Computed values

When Ag6SeO6 (space group R-3) is calculated with SevenNet-0 (machine-learned potential) (remark: doubtful: it relaxed to a cell whose proportions differ from the given one's by over 8%), the unit cell volume (hexagonal axes, 39 atoms) is 572.9 Å³ and the volume per atom is 14.69 Å³.
We ran r²SCAN on TiMg2O4 (space group Pnma, #62) and found that its unit cell volume (Z = 4) is 312.2 Å³.
When B32 GaLi is calculated with PET-OMat-S (machine-learned potential), the unit cell volume (Z = 8) is 241.5 Å³ and the volume per atom is 15.10 Å³.
We ran r²SCAN+rVV10 on ZrIBr (space group P-6m2, #187) and found that its unit cell volume (6 atoms) is 167.1 Å³.
We ran r²SCAN on AgBF5 (space group P4/n, #85) and found that its unit cell volume (Z = 2) is 176.8 Å³.
We ran PBEsol on CuPTe2 (space group R-3m, #166) and found that its unit cell volume (hexagonal axes, 12 atoms) is 250.6 Å³ and its volume per atom is 20.88 Å³.
We ran r²SCAN+rVV10 on Bi8S3 (space group R-3m, #166) and found that its unit cell volume (hexagonal axes, 33 atoms) is 1016 Å³.
When C13H10O3S4 (space group P-1, #2) is calculated with r²SCAN+rVV10, the unit cell volume is 700.2 Å³ and the number of formula units Z is 2.
We ran SCAN+rVV10 on BiNi2GaO6 (space group R3) (remark: doubtful) and found that its unit cell volume (hexagonal axes) is 314.8 Å³, its number of atoms in the cell is 30 and its volume per atom is 10.49 Å³.
When Y4Ge5Si2 (space group P2/m, #10) is calculated with r²SCAN, the unit cell volume (11 atoms) is 229.4 Å³ and the volume per atom is 20.85 Å³.
We ran MACE-MPA-0+D3(BJ) (machine-learned potential) on MgZnSe2 (space group P3m1) and found that its unit cell volume (4 atoms) is 98.05 Å³.
We ran PBEsol on In4P2BiSb (space group Pm, #6) and found that its unit cell volume is 243.8 Å³, its number of formula units Z is 1 and its volume per atom is 30.47 Å³.
When TlMgNaF4 (space group I4mm, #107) is calculated with r²SCAN, the unit cell volume is 211.2 Å³ and the number of formula units Z is 2.
When Al4Ru5Ta (space group P4/mmm, #123) is calculated with r²SCAN, the unit cell volume is 138.4 Å³, the number of atoms in the cell is 10 and the volume per atom is 13.84 Å³.
When RhAc4O7 (space group C2/m, #12) is calculated with r²SCAN, the unit cell volume (24 atoms) is 407.8 Å³.
When AlB2-type CrB2 (space group P6/mmm, #191) is calculated with r²SCAN+rVV10, the unit cell volume (3 atoms) is 23.39 Å³.